First-principles data

crystal; symmetry; functional; result
Fe₂Co; No. 65; DFT-r2SCAN; "E above hull 2 meV per atom; cohesion energy 4.85 eV per atom; density of states at the Fermi level 0.37 per eV per atom; bare Sommerfeld coefficient 2.64 mJ/(mol K²); theoretical density 8.27 g/cc"
ScHf₂Sn₂; No. 127; DFT-r2SCAN; "E above hull 135 meV per atom; cohesion energy 5.06 eV per atom; density of states at the Fermi level 0.72 per eV per atom; bare Sommerfeld coefficient 8.45 mJ/(mol K²); theoretical density 9.42 g/cc; heat of formation with spin-orbit effects included -0.408 eV per atom"
CuPd₂PtO₆; No. 65; r2SCAN+U; "E above hull 31 meV per atom; density of states at the Fermi level 0.15 per eV per atom; bare Sommerfeld coefficient 3.5 mJ/(mol K²); theoretical density 8.54 g/cc; heat of formation with spin-orbit effects included -0.678 eV per atom"
Sc₄Zr₂In₃N₃; No. 15; DFT-r2SCAN; "E above hull 30 meV per atom; cohesion energy 5.40 eV per atom; density of states at the Fermi level 0.36 per eV per atom; bare Sommerfeld coefficient 10.2 mJ/(mol K²); theoretical density 6.00 g/cc"
Ba₆GaSb₂; No. 189; r2SCAN+rVV10; "E above hull 23 meV per atom; cohesion energy 3.29 eV per atom; density of states at the Fermi level 0.62 per eV per atom; bare Sommerfeld coefficient 13.14 mJ/(mol K²); theoretical density 5.05 g/cc; heat of formation with spin-orbit effects included -0.845 eV per atom"
YNi2RhB; P4/mmm; DFT-r2SCAN; "E above hull 94 meV per atom; cohesion energy 5.54 eV per atom; density of states at the Fermi level 0.58 per eV per atom; bare Sommerfeld coefficient 6.85 mJ/(mol K²); theoretical density 7.96 g/cc"
SrRhPdSn₂; No. 129; DFT-r2SCAN; "E above hull 3 meV per atom; cohesion energy 4.28 eV per atom; density of states at the Fermi level 0.53 per eV per atom; bare Sommerfeld coefficient 6.25 mJ/(mol K²); theoretical density 7.79 g/cc; heat of formation with spin-orbit effects included -0.706 eV per atom"
Zr5InSn3; P63/mcm; DFT-r2SCAN; "E above hull 0.0 meV per atom; cohesion energy 5.12 eV per atom; density of states at the Fermi level 0.61 per eV per atom; bare Sommerfeld coefficient 13.05 mJ/(mol K²); theoretical density 7.70 g/cc; heat of formation with spin-orbit effects included -0.608 eV per atom"
Ba6ZnGa2; Immm; DFT-r2SCAN; "E above hull 59 meV per atom; cohesion energy 2.37 eV per atom; density of states at the Fermi level 0.89 per eV per atom; bare Sommerfeld coefficient 18.81 mJ/(mol K²); theoretical density 4.31 g/cc"
Y₆PtTe₅; No. 12; r2SCAN+rVV10; "E above hull 0.0 meV per atom; cohesion energy 5.31 eV per atom; density of states at the Fermi level 0.23 per eV per atom; bare Sommerfeld coefficient 6.6 mJ/(mol K²); theoretical density 6.52 g/cc; heat of formation with spin-orbit effects included -1.578 eV per atom"
Cr7Al45; C2/m; DFT-r2SCAN; "E above hull 20 meV per atom; cohesion energy 3.67 eV per atom; density of states at the Fermi level 0.27 per eV per atom; bare Sommerfeld coefficient 33.3 mJ/(mol K²); theoretical density 3.30 g/cc"
Fe3Co4Zn; P4/mmm; DFT-r2SCAN; "E above hull 29 meV per atom; cohesion energy 4.45 eV per atom; density of states at the Fermi level 0.61 per eV per atom; bare Sommerfeld coefficient 11.44 mJ/(mol K²); theoretical density 8.58 g/cc"